First-principles data

Al<sub>2</sub>EuSe<sub>2</sub>S<sub>2</sub> (space group Cccm, No. 66) / r2SCAN+rVV10 / splitting between the top valence band and the next same-spin band: 0.00 eV / magnitude of the VBM offset between spin channels: 2.44 eV
Ga<sub>2</sub>ZnTe<sub>2</sub>S<sub>2</sub> (space group P1, No. 1) / r2SCAN+rVV10 shifted to the HSE06 gap / calculated excess of the optical onset over the energy gap: 0.13 eV / photon energy at which the direct absorption coefficient reaches 10 μm⁻¹: 2.98 eV / optical absorption coefficient for vertical transitions at a wavelength of 589 nm: 0.00 per μm / theoretical maximum power conversion efficiency of a 0.5 μm thick solar cell from direct absorption: 12.2 %
PdAsS (100) (space group P2<sub>1</sub>3, No. 198) / r²SCAN / surface formation energy: 0.50 J/m²
a-Al<sub>0.62</sub>Si<sub>0.38</sub>O<sub>1.01</sub>N<sub>0.454</sub> / r²SCAN (remark: a learned potential made the glass) / E<sub>form</sub>: -2.394 eV/atom
MoV<sub>2</sub>K<sub>3</sub>O<sub>8</sub> (space group P-3m1, No. 164) / r2SCAN+U / splitting between the top valence band and the next same-spin band: 0.11 eV
C7H10N2O6 (space group P21) / r2SCAN+rVV10 / average electron effective mass: 7.60 m_0
HgCa<sub>4</sub>Cl<sub>8</sub> (space group C2/m, No. 12) / r2SCAN+rVV10 / electron density-of-states effective mass: 1.8 m_0 / effective conduction band density of states (300 K): 6.3e+19 cm^-3 / splitting between the lowest and second-lowest conduction bands: 0.06 eV / hole eff. mass: 2.1 m_0 / hole DOS effective mass: 6.2 m_0 / N<sub>V</sub> (300 K): 3.9e+20 cm^-3
KH<sub>2</sub>PO<sub>3</sub>S (space group Cm, No. 8) / r²SCAN / high-frequency edge of the phonon DOS: 2874 cm-1 / highest zone-center longitudinal optical phonon frequency: 2824 cm-1 / mean phonon frequency: 686 cm-1 / Debye temperature θ<sub>D</sub> from the average phonon frequency: 1317 K / width of the widest forbidden frequency range between phonon bands: 1289 cm-1 / E<sub>ZPE</sub>: 127.7 meV per atom
ZnRu<sub>5</sub>Ta<sub>4</sub> (space group P4/mmm, No. 123) / GGA-PBEsol / electronic DOS in a window of about ±0.4 eV centered on the Fermi energy: 0.835 states/eV per atom
La4Ge3 (space group I-43d), electrons / HSE06+SOC / (PF/τ)_max (600 K, abs(S) ≥ 100 μV/K): 23 ×10¹⁰ W/(m K² s)
Au<sub>2</sub>SrS<sub>2</sub> (space group I4<sub>1</sub>/amd, No. 141), F substitutional on S (FS) / HSE / E(+/-) - E<sub>VBM</sub>: 0.78 eV / E<sub>CBM</sub> - E(+/-): 1.65 eV
Cu<sub>3</sub>AsS<sub>4</sub> (space group P-43m, No. 215) / r²SCAN / average on-site force constant of Cu: 76 N/m / average on-site force constant of As: 169 N/m / average on-site force constant of S: 128 N/m
ZnNd<sub>2</sub>BaO<sub>5</sub> (space group I4/mcm, No. 140) / HSE06+D3 / ε(0): 22.1 [lab value: static permittivity 22.6 (ceramic, microwave frequency)]
MoO<sub>5</sub>P (space group P4/n, No. 85), 600 K / r2SCAN+U+rVV10 / lattice thermal conductivity (κ<sub>l</sub>) along [100]: 6.4 W/mK / lattice thermal conductivity along the b axis: 6.4 W/mK / κ<sub>ph</sub> ∥ c: 3.0 W/mK
MoYB<sub>4</sub> (space group Pbam, No. 55) / HSE06+SOC / intrinsic c-axis conductivity normalised by the relaxation time τ at room temperature: 0.00022 ×10¹⁸ per Ω m s / intrinsic c-axis conductivity normalised by the relaxation time τ at 600 K: 0.14 ×10¹⁸ per Ω m s / intrinsic c-axis conductivity normalised by the relaxation time τ at 900 K: 1.4 ×10¹⁸ per Ω m s
delta-SnAu / Eliashberg theory (on r2SCAN's linear response, with PBEsol's spin-orbit correction) / Sommerfeld constant from r2SCAN with any spin-orbit coupling correction included: 2.40 mJ/(mol K²) / anisotropic Eliashberg Tc with the r2SCAN functional (incl. SOC correction, if any): 0.9 K / electron-phonon mass enhancement parameter λ: 0.55 / T<sub>c</sub> (isotropic Migdal–Eliashberg): 0.8 K / intrinsic London penetration depth from r²SCAN, with any correction for spin-orbit coupling: 34 nm / clean-limit coherence length (r2SCAN, with any SOC correction): 1335 nm [lab value: superconducting temperature 1.25 K (B8_1)]
ScRh<sub>3</sub>(100) [Pm-3m] on top of CdSe(100) [F-43m] / r2SCAN+rVV10 (remark: this method failed a lab check: work of separation) / work of separation per unit area: 2.53 J/m²
MnSr<sub>2</sub>O<sub>3</sub> (space group Immm, No. 71), -0.5% [010] uniaxial strain / r²SCAN / distance from O to its farthest first-shell neighbor: 1.961 Å / mean ε<sub>trans</sub>: 0.126 %
AgSr<sub>2</sub> (space group Pnnm, No. 58), at a pressure of 4 GPa / r²SCAN / lowest zone-center optical phonon frequency (negative if imaginary): 28.22 cm-1
C<sub>18</sub>H<sub>36</sub>La<sub>2</sub>O<sub>18</sub>S<sub>6</sub> (space group P-1, No. 2) / r2SCAN+rVV10 / calculated energy band gap: 3.99 eV
Ca4LaBiTa2O12 (space group R3) / r²SCAN / V/N: 14.0 Å^3/atom
Hf<sub>7</sub>CaO<sub>15</sub> (space group P1, No. 1) / an estimate of Ce³⁺'s light (r2SCAN+U ΔSCF and a learned potential's force constants) / estimated ΔE<sub>Stokes</sub>(Ce³⁺): 0.72 eV / estimated spectral width of each of the two luminescence bands of trivalent cerium at room temperature: 353 meV
V3PtC (space group Pm-3m) / r2SCAN+SOC / orbital moment per V atom (M ∥ c): -0.003 μB / orbital moment per Pt atom (M ∥ c): -0.001 μB / m<sub>L</sub>(V) with spins along the a direction: 0.001 μB / m<sub>L</sub>(Pt) with spins along the a direction: 0.004 μB
Sc<sub>2</sub>SiBSe (space group R3m, No. 160) / GGA-PBEsol / total magnetic moment per atom: 0.00 μ_B/atom